First-principles data

crystal & space group & functional & remark & result \\
\hline
K$_3$Ce$_2$TiS$_6$ & C2/m & r2SCAN+rVV10 & - & unit-cell volume 617.3 Å³; number of formula units Z 2; volume per atom 25.72 Å³ \\
Li4Re4O7SeF16 & Pm & r2SCAN+rVV10 & - & unit-cell volume (32 atoms) 409.0 Å³; volume per atom 12.78 Å³ \\
BaMnZnF$_6$ & P312 & DFT-PBEsol & - & unit-cell volume (Z = 1) 144.0 Å³ \\
WMoSe$_2$Te$_2$ & P$\bar{6}$m2 & optB88-vdW & - & unit-cell volume 145.7 Å³; number of atoms in the cell 6 \\
N2S3O2 & C2/c & PET-OMat-S+D3(BJ) (machine-learned potential) & doubtful: it relaxed to a cell whose proportions differ from the given one's by over 8% & unit-cell volume (28 atoms) 471.4 Å³ \\
TiSi$_2$ & Immm & DFT-r2SCAN & - & unit-cell volume 83.58 Å³; number of formula units Z 2; volume per atom 13.93 Å³ \\
PbSi$_2$N$_4$ & P2$_1$/m & PET-OMat-S (machine-learned potential) & - & unit-cell volume 185.5 Å³; number of atoms in the cell 14 \\
eta-AuSn$_4$ & Ccce & r2SCAN+D3(BJ)+SOC & - & unit-cell volume 496.9 Å³; number of formula units Z 4 \\